DFT results

Task: estimate the r2SCAN meta-GGA result for CuAu-type CuGaS2.
Answer: volume of the unit cell (4 atoms) 74.24 Å³

Task: estimate the HSE06 hybrid DFT result for ZrSi3CGe3 in Amm2.
Answer: unit cell volume 261.7 Å³ and number of atoms in the cell 16

Task: estimate the DFT (PBE) result for HfZrV2O8 in C222, orthorhombic.
Answer: cell volume 304.3 Å³, number of formula units Z 2 and volume per atom 12.68 Å³

Task: estimate the DFT (PBEsol) result for Mg3Ca in P63/mmc, hexagonal.
Answer: unit cell volume (Z = 2) 210.2 Å³ and volume per atom 26.27 Å³

Q: What does r2SCAN+U give for LiCoO2 in P-3m1?
A: The unit cell volume (Z = 1) is 32.40 Å³.

Task: estimate the r2SCAN+D3(BJ)-ATM result for Au5Cu3 in I4mm.
Answer: cell volume 243.9 Å³ and number of formula units Z 2

Q: What does HSEsol give for MgY2Al in Immm, orthorhombic?
A: The volume of the conventional unit cell is 194.4 Å³ and the number of formula units Z is 2.

Task: estimate the r2SCAN+D3(BJ) result for MoWTe4 in Pmn21, orthorhombic.
Answer: cell volume (12 atoms) 311.5 Å³

Q: What does HSEsol give for NaZnSb in P63/mmc, hexagonal?
A: The cell volume (6 atoms) is 152.8 Å³ and the volume per atom is 25.47 Å³.

Task: estimate the r2SCAN meta-GGA result for Ba2CdTe3 in Pnma, orthorhombic.
Answer: conventional cell volume 919.4 Å³ and number of atoms in the cell 24

Task: estimate the PBE+D3(BJ) result for AgAuS in Cmcm, orthorhombic.
Answer: unit cell volume 236.3 Å³ and number of atoms in the cell 12

Q: What does DFT (PBEsol) give for Hf2Mn in C2/m, monoclinic?
A: The cell volume V is 211.1 Å³ and the number of formula units Z is 4.

Task: estimate the DFT (PBE) result for LiAgPbN2 in P-4m2, tetragonal.
Answer: cell volume 78.07 Å³, number of formula units Z 1 and volume per atom 15.61 Å³

Task: estimate the Tersoff (force field) result for Ge2Si in I41/amd.
Answer: unit cell volume (12 atoms) 260.5 Å³

Task: estimate the DFT (PBEsol) result for Fe3SO6 in R3, rhombohedral.
Answer: unit cell volume (hexagonal axes, 30 atoms) 350.5 Å³ and volume per atom 11.68 Å³

Q: What does vdW-DF3-opt2 give for Rb2NaInI2Cl2 in P2/m, monoclinic?
A: The volume of the unit cell (8 atoms) is 301.1 Å³ and the volume per atom is 37.64 Å³.

Q: What does optB88-vdW give for CaPbTi2O6 in P4mm, tetragonal?
A: The unit cell volume is 123.6 Å³ and the number of formula units Z is 1.

Q: What does PBE+U give for Cu2BiMn3O8 in P31c, trigonal?
A: The cell volume is 346.9 Å³ and the number of formula units Z is 2.

Q: What does PET-OMAD-S (machine-learned potential) give for CaSc2Sn2 in P4mm?
A: The unit-cell volume (5 atoms) is 168.2 Å³.

Task: estimate the DFT (PBEsol) result for K2Li2ThS4 in C2/m, monoclinic.
Answer: volume of the unit cell 424.9 Å³, number of atoms in the cell 18 and volume per atom 23.60 Å³

Task: estimate the MACE-MPA-0 (machine-learned potential) result for Ba2AuAl7 in P-4m2, tetragonal.
Answer: conventional cell volume 234.3 Å³ and number of formula units Z 1

Task: estimate the DFT (PBEsol) result for Lu4Sc2RhO12 in P1, triclinic.
Answer: unit cell volume (19 atoms) 228.5 Å³

Q: What does AM05 give for Ga2AlBAs4 in R3m?
A: The unit cell volume (hexagonal axes, Z = 3) is 492.2 Å³.

Q: What does r2SCAN+rVV10 give for CaCuZn3 in Cmcm?
A: The unit cell volume (Z = 4) is 352.8 Å³.